Calculated properties

Within PBEsol+DMFT, the (110) cubic Nb2MoCo surface (space group Fm-3m, cubic) (4.4 Å film) is found to have an electronic heat capacity coefficient γ of 25.424 mJ/(mol K²). Pt3Pd2Cu (space group P-3m1) (at 3 GPa) was studied in PBEsol+DMFT, where its electronic heat capacity coefficient γ equals 20.796 mJ/(mol K²). monoclinic HfTiGe2Si2 (space group C2, monoclinic) was studied in PBEsol+DMFT, where its electronic heat capacity coefficient γ equals 5.250 mJ/(mol K²). monoclinic PdPt6 (space group C2/m, monoclinic) was studied in PBEsol+DMFT, where its electronic heat capacity coefficient γ equals 32.690 mJ/(mol K²). Within PBEsol+DMFT, hexagonal VFeSb (space group P63/mmc, hexagonal) (+3% uniaxial strain along [1-100]) is found to have an electronic heat capacity coefficient γ of 17.583 mJ/(mol K²). Within PBEsol+DMFT, orthorhombic Mn7Ni (space group Pmmm, orthorhombic) (+1.5% biaxial strain in the (001) plane) is found to have an electronic heat capacity coefficient γ of 53.488 mJ/(mol K²). PdGe (space group P213) was studied in PBEsol+DMFT, where its electronic heat capacity coefficient γ equals 0.960 mJ/(mol K²). Within PBEsol+DMFT, orthorhombic CaNbIr2Al (space group F222, orthorhombic) is found to have an electronic heat capacity coefficient γ of 9.820 mJ/(mol K²).